Computed values

Q: What does r²SCAN give for Ba<sub>2</sub>AgIn (P4/mmm, No. 123)?
A: The formation energy relative to the convex hull is 51 meV per atom, the cohesive energy E<sub>c</sub> is 2.71 eV per atom, the DOS at E<sub>F</sub> is 0.57 per eV per atom, the bare electronic specific heat coefficient γ is 5.40 mJ/(mol K²) and the density ρ is 5.64 g/cc.